Computed values

inverse spinel MgFe2O4 [Imma] was studied in r2SCAN+U, where its cell volume V (Z = 4) equals 294.0 Å³.
RbLiTiTe3 [P21/m] was studied in r2SCAN+rVV10, where its cell volume V (12 atoms) equals 364.2 Å³.
Within PET-OMAD-S (machine-learned potential), Zn5Se2Te3 [R3m] is found to have a cell volume V (hexagonal axes) of 772.2 Å³, a number of formula units Z of 3 and a volume per atom of 25.74 Å³.
Mg6Zn4In3Te14 [P-3m1] was studied in rev-vdW-DF2, where its cell volume V equals 854.0 Å³ and its number of formula units Z equals 1.
Within vdW-DF2, SrCoZn6 [P4/mmm] is found to have a cell volume V (Z = 1) of 164.3 Å³.
Within HSE, Mg2Ta2O7 [C2/m] is found to have a cell volume V of 298.9 Å³ and a number of formula units Z of 2.
Within r2SCAN+rVV10, BaSr3Ir [Pmn21] is found to have a cell volume V (Z = 2) of 451.6 Å³.
cotunnite-type SrH2 was studied in revPBE+D3, where its cell volume V (Z = 4) equals 171.8 Å³.
ordered W0.8Mo0.2 [C2/m] was studied in GGA-PBEsol, where its cell volume V (10 atoms) equals 156.0 Å³ and its volume per atom equals 15.60 Å³.
In3Te2 [C2/m] was studied in MACE-MPA-0 (machine-learned potential), where its cell volume V (10 atoms) equals 319.9 Å³ and its volume per atom equals 31.99 Å³.
Within AM05, ZrRuFeSi [Imm2] is found to have a cell volume V (8 atoms) of 108.7 Å³.
Within GGA-PBE, β-Y2Si2O7 [C2/m] is found to have a cell volume V of 293.6 Å³ and a number of formula units Z of 2.
Zn2SSe [P3m1] was studied in GGA-PBE, where its cell volume V (4 atoms) equals 87.52 Å³.
Ni8PdPt3Ir4O32 [Pmm2] was studied in r²SCAN, where its cell volume V (48 atoms) equals 475.2 Å³.
Within r²SCAN, FeCo6NiPd [Cm] is found to have a cell volume V of 205.2 Å³ and a number of formula units Z of 2.
Ti2Al3N [P63/mmc] was studied in GGA-PBEsol, where its cell volume V (12 atoms) equals 170.5 Å³.
Co3Al2Ge [Cmmm] was studied in PET-OMat-S (machine-learned potential), where its cell volume V equals 141.6 Å³ and its number of atoms in the cell equals 12.
Within DFT-LDA, Sr2SnRuO6 [I4/m] is found to have a cell volume V (Z = 2) of 247.2 Å³.
Within r2SCAN+U, Co2SiO4 [Fd-3m] is found to have a cell volume V (Z = 8) of 541.5 Å³.
NaSbS3 [Cmc21] was studied in HSE06+D3(BJ), where its cell volume V (20 atoms) equals 452.2 Å³.
ordered Hg0.5Cd0.5S0.5Te0.5 [R3m] was studied in MACE-MPA-0 (machine-learned potential), where its cell volume V (hexagonal axes) equals 379.4 Å³ and its number of atoms in the cell equals 12.
Within r²SCAN, LaY2Ge [Cmcm] is found to have a cell volume V (Z = 4) of 483.8 Å³.
Cs2Sc6Se9 [P-31m] was studied in r²SCAN, where its cell volume V (17 atoms) equals 463.9 Å³ and its volume per atom equals 27.29 Å³.
Within GGA-PBEsol, NiCu3Al4 [P4/mmm] is found to have a cell volume V (8 atoms) of 100.6 Å³.